First-principles data

r2SCAN+SOC run on SrAuIn2Ge (space group I4mm) finished: cell volume V = 245.0 Å³, number of atoms in the cell = 10, volume per atom = 24.50 Å³
r2SCAN+rVV10 run on NaHg2Cl5 (space group P1) finished: cell volume (8 atoms) = 221.7 Å³
r2SCAN run on CaSn5O11 (space group Cmcm) finished: volume of the unit cell (Z = 4) = 937.0 Å³
PBEsol run on InNaO (space group P4/mmm) finished: unit cell volume = 49.77 Å³, number of formula units Z = 1
r2SCAN+rVV10 run on B3 MgSe finished: unit-cell volume (8 atoms) = 207.8 Å³, volume per atom = 25.97 Å³
BEEF-vdW run on Li2HgSnS2Se2 (space group Fmm2) finished: unit cell volume = 813.0 Å³, number of atoms in the cell = 32
HSE06 run on ordered BeHgS0.5Te1.5 (space group Pmm2) finished: unit-cell volume = 208.0 Å³, number of atoms in the cell = 8, volume per atom = 25.99 Å³
PBEsol run on HfZr2WF12 (space group R-3m) finished: unit cell volume (hexagonal axes, Z = 3) = 828.2 Å³
MACE-MPA-0+D3(BJ) (machine-learned potential) run on Sr2HfTiO6 (space group I4/m) finished: unit-cell volume = 256.8 Å³, number of formula units Z = 2
r2SCAN run on LaCoNi4 (space group Cmmm) finished: cell volume V (Z = 2) = 170.6 Å³
PBEsol run on RbInS2 (space group I-42d) finished: conventional cell volume (16 atoms) = 474.3 Å³
PET-OMAD-S (machine-learned potential) run on YSc3InN5 (space group Cm) finished: unit cell volume = 241.3 Å³, number of atoms in the cell = 20
PBEsol run on ZrMoCN (space group P3m1) finished: unit cell volume (Z = 1) = 45.39 Å³, volume per atom = 11.35 Å³
r2SCAN+rVV10 run on Tl2AgIrCl6 (space group Fm-3m) finished: volume of the unit cell = 978.8 Å³, number of formula units Z = 4
optB86b-vdW+U run on Cd2SSe (space group R3m) finished: volume of the conventional unit cell (hexagonal axes) = 326.5 Å³, number of formula units Z = 3, volume per atom = 27.21 Å³
r2SCAN+SOC run on Sc3RuGa2Al3 (space group P-62m) finished: conventional cell volume (Z = 1) = 158.2 Å³
r2SCAN+rVV10 run on HgSnPo (space group P4/nmm) finished: unit cell volume (Z = 2) = 187.1 Å³
MACE-MPA-0 (machine-learned potential) run on Pr2O2Te (space group I4/mmm) finished: cell volume = 217.1 Å³, number of atoms in the cell = 10
r2SCAN+rVV10 run on Ca3Sn2As2Se2 (space group P-3m1) finished: volume of the conventional unit cell (9 atoms) = 232.8 Å³
r2SCAN run on Cs2KOsO6 (space group P-421m) finished: volume of the unit cell = 373.8 Å³, number of atoms in the cell = 20, volume per atom = 18.69 Å³
PBEsol run on Ti3GeO8 (space group C222) finished: cell volume = 268.6 Å³, number of formula units Z = 2
GFN1-xTB (tight binding) run on InB5P3As3 (space group Cm) (remark: doubtful: it relaxed to a cell whose proportions differ from the given one's by over 8%) finished: cell volume (Z = 2) = 354.2 Å³, volume per atom = 14.76 Å³
r2SCAN+rVV10 run on As4Se3 (space group R-3m) finished: cell volume V (hexagonal axes) = 481.7 Å³, number of formula units Z = 3
HSE06 run on KB6 (space group Pm-3m) finished: unit cell volume (Z = 1) = 74.48 Å³
PET-OMAD-S (machine-learned potential) run on ZnTe (space group F-43m) finished: volume of the unit cell (Z = 4) = 224.1 Å³
r2SCAN+rVV10 run on CsTe4 (space group P21/c) finished: unit cell volume = 810.4 Å³, number of atoms in the cell = 20
PBEsol run on CdCoO2 (space group R-3m) finished: cell volume (hexagonal axes, 12 atoms) = 131.0 Å³
PBEsol run on C14 Laves phase NbFe2 (remark: doubtful) finished: volume of the unit cell (12 atoms) = 149.4 Å³
PET-OMat-S (machine-learned potential) run on Be3MnAu3Hg (space group R3) finished: volume of the conventional unit cell (hexagonal axes) = 351.4 Å³, number of atoms in the cell = 24
optB88-vdW run on ZrWS3Se (space group P3m1) finished: conventional cell volume (Z = 1) = 127.1 Å³, volume per atom = 21.18 Å³
r2SCAN+SOC run on Y3Mg2Ga (space group C2/m) finished: unit cell volume (Z = 2) = 307.5 Å³
r2SCAN+U run on SrAg2NiF6 (space group P21/c) finished: cell volume = 288.4 Å³, number of atoms in the cell = 20